Crystal  Symmetry  Theory  Result
cubic O3SrTa  -  HSE06  calculated energy band gap 0.00 eV
Mg2AuP2  R-3m  r²SCAN  theoretical density 4.78 g/cc; cohesive energy 2.96 eV/atom; density of states at the Fermi level 0.40 per eV per atom